First-principles data

formula; space group; case; observed; functional; E_f [eV/atom]
Pd6Ag2BP; R-3; -; -; r2SCAN; -0.26
Ti2MnIr2PdAl2; P-4m2; -; -; r2SCAN; -0.87
Ag4GaAl; P-1; -; -; r2SCAN; 0.00
K2CuP; Cmcm; -; -; r2SCANh; -0.46
Hf4ZrC5; I4/m; -; -; PBEsol; -0.98
HoCd3; Cmcm; -; -; r2SCAN; -0.32
CaInO; P4/mmm; -; -; r2SCAN; -2.02
Tl8BaCaTe6; I4/m; -; -; r2SCAN+rVV10; -0.76
In3Se4; P1; -; -; r2SCAN+rVV10; -0.67
HfCo3Al2; P-3m1; -; -; r2SCAN; -0.51
BaSrH2Br4; P1; P1-ordered, unlike-pair fraction 58%; -; HSE06; -1.81
rock salt AgBr; -; -; formation enthalpy -100.37 kJ/mol (298 K); revPBE; -0.31
TaRhCu2; I-4m2; -; -; r2SCAN; -0.20
BiCl3; Pnma; spin-restricted; BiCl3 (phase not stated): formation enthalpy -379 kJ/mol (298 K); r2SCAN+rVV10; -1.22
SnGe2Si; P-4m2; -; -; r2SCAN; 0.07
Mo2P; P21/m; -; -; r2SCAN; -0.46